Simulation summary

formula  space group  method  result
Ti2CrIr2AgAl2  P-4m2  DFT (r2SCAN)  interband ε2 (3 eV) 17; interband ε2 (5 eV) 12
La2SnO2  I4/mmm  DFT (r2SCAN)  interband ε2 (3 eV) 10; interband ε2 (5 eV) 4.0
CaAu3Zn2  Cmcm  DFT (r2SCAN)  interband ε2 (3 eV) 7.0; interband ε2 (5 eV) 5.5
Sc4Ni2PtZn  R-3m  DFT (r2SCAN)  interband ε2 (3 eV) 8.5; interband ε2 (5 eV) 9.1
Pt5CuSi  P4/mmm  DFT (r2SCAN)  interband ε2 (3 eV) 12; interband ε2 (5 eV) 5.8
Ir4InSb12  Im-3  DFT (r2SCAN)  interband ε2 (0.5 eV) 14; interband ε2 (0.75 eV) 12; interband ε2 (1 eV) 4.6; interband ε2 (1.25 eV) 5.5; interband ε2 (1.5 eV) 9.5; interband ε2 (2 eV) 18
Na4Pb  I4/m  DFT (r2SCAN)  interband ε2 (3 eV) 9.5; interband ε2 (5 eV) 1.4
Sr2SbO2Se2  C2/m  DFT (r2SCAN)  interband ε2 (3 eV) 2.5; interband ε2 (5 eV) 7.2
BaCa2Pt2  I4/mmm  DFT (r2SCAN)  interband ε2 (3 eV) 7.3; interband ε2 (5 eV) 4.8
Pd8AuP2  C2/m  DFT (r2SCAN)  interband ε2 (0.5 eV) 74; interband ε2 (0.75 eV) 47; interband ε2 (1 eV) 35; interband ε2 (1.25 eV) 27; interband ε2 (1.5 eV) 24; interband ε2 (2 eV) 17
Hf2ZrNi4Ge4  Immm  DFT (r2SCAN)  interband ε2 (3 eV) 16; interband ε2 (5 eV) 12
Sc6Ge2As3Te  C2/m  DFT (r2SCAN)  interband ε2 (0.5 eV) 29; interband ε2 (0.75 eV) 22; interband ε2 (1 eV) 15; interband ε2 (1.25 eV) 13; interband ε2 (1.5 eV) 12; interband ε2 (2 eV) 12
Fe2IrGe  F-43m  DFT (r2SCAN)  interband ε2 (0.5 eV) 29; interband ε2 (0.75 eV) 21; interband ε2 (1 eV) 20; interband ε2 (1.25 eV) 15; interband ε2 (1.5 eV) 24; interband ε2 (2 eV) 28
MgCu4As2  P4_2/mnm  DFT (r2SCAN)  interband ε2 (0.5 eV) 19; interband ε2 (0.75 eV) 12; interband ε2 (1 eV) 12; interband ε2 (1.25 eV) 13; interband ε2 (1.5 eV) 14; interband ε2 (2 eV) 21
Mg5In5Ga2  C2/m  DFT (r2SCAN)  interband ε2 (3 eV) 6.2; interband ε2 (5 eV) 1.2
ScNbAs2  R3m  DFT (r2SCAN)  interband ε2 (3 eV) 18; interband ε2 (5 eV) 11
Mg4Pd5Sn4  R3m  DFT (r2SCAN)  interband ε2 (0.5 eV) 111; interband ε2 (0.75 eV) 41; interband ε2 (1 eV) 20; interband ε2 (1.25 eV) 12; interband ε2 (1.5 eV) 6.6; interband ε2 (2 eV) 3.3
uranium antimonide  R-3m  r2SCAN+rVV10  interband ε2 (0.5 eV) 23; interband ε2 (0.75 eV) 18; interband ε2 (1 eV) 14; interband ε2 (1.25 eV) 12; interband ε2 (1.5 eV) 11; interband ε2 (2 eV) 10
Ba2La4Sb3N2  I4/mmm  r2SCAN+rVV10  interband ε2 (3 eV) 11; interband ε2 (5 eV) 8.6
Ni5SnP  P4/mmm  DFT (r2SCAN)  interband ε2 (3 eV) 9.4; interband ε2 (5 eV) 7.5
Y6SiP2Se3  C2/m  DFT (r2SCAN)  interband ε2 (0.5 eV) 2.2; interband ε2 (0.75 eV) 0.88; interband ε2 (1 eV) 1.2; interband ε2 (1.25 eV) 2.5; interband ε2 (1.5 eV) 3.4; interband ε2 (2 eV) 5.9
Ca2Pd6B  Fm-3m  DFT (r2SCAN)  interband ε2 (3 eV) 13; interband ε2 (5 eV) 5.6
LaMgB12  P4/mmm  DFT (r2SCAN)  interband ε2 (3 eV) 8.1; interband ε2 (5 eV) 9.6
Ba2Ru2Ge2N  C2/m  DFT (r2SCAN)  interband ε2 (0.5 eV) 26; interband ε2 (0.75 eV) 21; interband ε2 (1 eV) 20; interband ε2 (1.25 eV) 18; interband ε2 (1.5 eV) 16; interband ε2 (2 eV) 11